At the r²SCAN shifted to the HSE06 gap level, trigonal F₆GaRbSr (P312) shows a long-wavelength limit of the optical refractive index n∞ of 1.37, a high-frequency dielectric constant ε∞ of 1.89, a refractive index n (λ = 589 nm) of 1.38, a long-wavelength refractive-index anisotropy of 0.016, a birefringence (λ = 589 nm) of 0.017 and a Vd of 100.